First-principles data

1. IrNb2ZrSi4 (space group No. 6): GGA-PBEsol calculated density 7.914 g/cm3, average nearest-neighbor distance ⟨d_NN⟩ 2.503 Å, lattice parameter a 4.978 Å, b-axis length 3.812 Å, lattice parameter c 6.437 Å, conventional-cell β 92.59 degrees
2. AlAcSi (space group No. 187): r²SCAN calculated density 6.20 g/cm3, energy relative to the most stable decomposition products -41 meV/atom, atomisation energy per atom 4.58 eV/atom, density of states at the Fermi energy 0.21 per eV per atom
3. Ni6Co11Ca2 (space group No. 166): r²SCAN calculated density 7.51 g/cm3, energy relative to the most stable decomposition products 78 meV/atom, atomisation energy per atom 4.40 eV/atom, density of states at the Fermi energy 0.84 per eV per atom
4. Mo2NbTe5I (space group No. 160): r2SCAN+rVV10 calculated density 7.33 g/cm3, energy relative to the most stable decomposition products 32 meV/atom
5. Ca2CdBr6 (space group R-3): rev-vdW-DF2 calculated density 3.98 g/cm3, energy relative to the most stable decomposition products 10 meV/atom
6. PdRhH2 (space group No. 166): r²SCAN calculated density 10.39 g/cm3, energy relative to the most stable decomposition products 62 meV/atom, atomisation energy per atom 3.55 eV/atom, density of states at the Fermi energy 0.62 per eV per atom
7. CuY2NaS4 (space group No. 12): r²SCAN calculated density 3.68 g/cm3, energy relative to the most stable decomposition products 32 meV/atom, atomisation energy per atom 4.97 eV/atom
8. SbO3H (space group No. 43): r²SCAN calculated density 4.05 g/cm3, energy relative to the most stable decomposition products 25 meV/atom, atomisation energy per atom 3.96 eV/atom
9. GaCoO3 (space group No. 161): r2SCAN+rVV10 calculated density 6.55 g/cm3, energy relative to the most stable decomposition products 36 meV/atom, atomisation energy per atom 5.04 eV/atom
10. kesterite-type ZnCu2GeS4: r²SCAN calculated density 4.41 g/cm3, energy relative to the most stable decomposition products -6 meV/atom, atomisation energy per atom 3.69 eV/atom [measured: ZnCu2GeS4 (orthorhombic, Pmn21): density = 4.35 g/cm³]
11. NiVSb (space group No. 216): r²SCAN calculated density 7.61 g/cm3, energy relative to the most stable decomposition products 36 meV/atom, atomisation energy per atom 4.18 eV/atom, density of states at the Fermi energy 0.59 per eV per atom
12. Fe2CoCs2O6 (space group No. 122): r2SCAN+U calculated density 4.11 g/cm3, energy relative to the most stable decomposition products 26 meV/atom
13. V2P (space group No. 62): r²SCAN calculated density 5.86 g/cm3, energy relative to the most stable decomposition products -9 meV/atom, atomisation energy per atom 5.11 eV/atom, density of states at the Fermi energy 0.64 per eV per atom
14. GaSbBP3 (space group No. 156): GGA-PBEsol calculated density 4.249 g/cm3, average nearest-neighbor distance ⟨d_NN⟩ 2.199 Å, lattice parameter a 3.458 Å, lattice parameter c 11.14 Å, mean distance between the antimony site and the 4 closest atoms 2.775 Å
15. Ni2Co10Mn3Sc3 (space group No. 8): r²SCAN calculated density 7.18 g/cm3, atomisation energy per atom 4.61 eV/atom, density of states at the Fermi energy 0.718 per eV per atom
16. Zn3Au2K (space group No. 191): r²SCAN calculated density 8.59 g/cm3, atomisation energy per atom 2.25 eV/atom, density of states at the Fermi energy 0.229 per eV per atom